We ran HSE06 hybrid DFT on the (10-10) surface of C14 TiZn2 [P63/mmc] (13.0 Å film) (remark: doubtful: it includes the strain energy of another functional's geometry) and found that its surface formation energy is 1.63 J/m².
We ran r2SCAN meta-GGA on β-elemental tantalum [P4̄2₁m, no. 113] (calculated at 300 K) and found that its median heat-carrier MFP is 39 nm, its median group velocity vg of the heat carriers is 1.9 km/s and its median τ of heat-carrying phonons is 19 ps.
We ran r²SCAN+rVV10 on glassy SiCNH (atomic ratio Si:C:N:H = 67:6:7:20, density 2.205 g/cm³) (remark: a learned potential made the glass; the alloy has partly unmixed; this method failed its lab check; its conductivities tend to be low) and found that its κAF at 600 K is 0.668 W m⁻¹ K⁻¹.
When TlAlSi₃O₈ [P1̄, no. 2] is calculated with r2SCAN meta-GGA, the formation enthalpy is -2.87 eV atom⁻¹.
When the (101) surface of Zr8N5 [P-4m2] (ending in 2 Zr over Zr2N2 and, on the other side, ending in Zr2N over Zr2N2) is calculated with r2SCAN meta-GGA, the mean specific surface energy is 2.21 J/m² and the mean surface stress (fxx + fyy)/2 (tension positive) is 1.6 N/m.
When the V_{N}–Li_{Ga} center in gallium mononitride is calculated with HSE06 hybrid DFT, the Eb for Fermi energy at the valence band edge (isolated defects minus complex) is 1.88 eV, the Eb for Fermi energy at mid-gap (isolated defects minus complex) is 1.97 eV, the Eb for Fermi energy at the conduction band edge (isolated defects minus complex) is 1.86 eV and the Eb for neutral defects (isolated defects minus complex) is 4.49 eV.
We ran r2SCAN meta-GGA on melt-quenched amorphous Co₀.₄₅Fe₀.₂₉B₀.₂₆ (remark: a learned potential made the glass) and found that its density ρ is 7.795 g/cm³, its average number of nearest neighbors per atom is 12.125, its average nearest-neighbor bond length is 2.400 angstrom and its ΔEf is -0.013 eV atom⁻¹.
We ran r²SCAN+SOC on Mg2Al2Se5 [P-3m1] and found that its intrinsic σ/τ along the a axis at 900 K is 0.00018 ×10¹⁸ per Ω m s and its intrinsic σ/τ along c at 900 K is 3.1e-05 ×10¹⁸ per Ω m s.
When PdSeICl [P1̄, no. 2] is calculated with r²SCAN+rVV10, the principal EFG component Vzz at the Cl site is -10.6 ×10²¹ V/m², the electric field gradient asymmetry η at the chlorine nucleus is 0.54, the magnitude of e²qQ/h at the Cl site is 20.9 MHz and the Cl NQR frequency ν_NQR (highest line) is 10.9 MHz.
We ran r2SCAN meta-GGA on Nb₆Ru₅Pt [C2/m, no. 12] and found that its ⟨V_Bader⟩(Nb) is 13.3 Å³, its ⟨V_Bader⟩(Ru) is 18.2 Å³ and its ⟨V_Bader⟩(Pt) is 20.1 Å³.
When TlPt₂S₃ [R3̄m, no. 166] is calculated with r²SCAN+SOC, the bandgap (r2SCAN, SOC included) is 0.98 eV.
We ran r²SCAN+rVV10 shifted to the HSE06 gap on RbNpS₂ [P6₃/mmc, no. 194] and found that its direct absorption edge (α = 10 μm⁻¹) is 1.70 eV and its photovoltaic efficiency limit of a 0.5 μm film from direct optical transitions is 32.4 %.
We ran r2SCAN meta-GGA on Ba₄Bi₃O₁₀ [I4/mmm, no. 139] and found that its imaginary dielectric function ε2 (interband only) at 0.5 eV is 6.0, its imaginary dielectric function ε2 (interband only) at 0.75 eV is 3.8, its imaginary dielectric function ε2 (interband only) at 1 eV is 15, its imaginary dielectric function ε2 (interband only) at 1.25 eV is 0.06, its imaginary dielectric function ε2 (interband only) at 1.5 eV is 0.02 and its imaginary dielectric function ε2 (interband only) at 2 eV is 0.00.
We ran r2SCAN meta-GGA on a NbAl₃/Ga₂AsP(110) Schottky junction and found that its interfacial energy is 1.44 J/m².
We ran r2SCAN meta-GGA on Sc₅HfAl₂ [Pbam, no. 55] and found that its Sc-site μ_spin magnitude (incl. SOC) is 0.41 μB, its Hf-site μ_spin magnitude (incl. SOC) is 0.47 μB and its total spin mag. moment incl. SO coupling is 3.54 μB per formula unit.
We ran DFT (PBEsol) on ordered Ge₀.₃₇₅Si₀.₆₂₅ [I4̄2m, no. 121] (remark: without LO-TO splitting) and found that its ω_max(Γ) is 471 cm⁻¹.